crystal  symmetry  method  result
tetragonal AlNaH4  -  r2SCAN  unit cell volume 271.4 Å³; number of atoms in the cell 24; volume per atom 11.31 Å³
Ti3Y4O12  R-3  r2SCAN  unit cell volume (hexagonal axes, Z = 3) 646.1 Å³
Ga2AcLaO6  R32  r2SCAN  unit cell volume (hexagonal axes, Z = 3) 362.1 Å³
MoTiN  P4/nmm  MACE-MPA-0 (machine-learned potential)  unit cell volume (Z = 2) 69.89 Å³; volume per atom 11.65 Å³
MoCrCaO6  Cm  r2SCAN  unit cell volume (18 atoms) 263.0 Å³
TaWNi6  P-6m2  PBEsol  unit cell volume (Z = 1) 93.57 Å³
β-Ti  -  MEAM (force field)  unit cell volume 34.84 Å³; number of atoms in the cell 2
Zn3AgIr2  Cmmm  r2SCAN  unit cell volume 168.4 Å³; number of atoms in the cell 12; volume per atom 14.03 Å³